DFT results

HSE06 run on trigonal zirconium vanadium indium carbide Zr3VIn2C2 (#156) finished: DOS within ~0.2 eV of E_F = 0.261 states/eV per atom